Computed values

We ran r2SCAN+rVV10+SOC on MgIr2Al2 (space group Pmmn) and found that its cell volume (Z = 2) is 159.0 Å³.
We ran r2SCAN meta-GGA on Sr3Ag3Ga8 (space group Immm) and found that its cell volume (Z = 2) is 584.9 Å³ and its volume per atom is 20.89 Å³.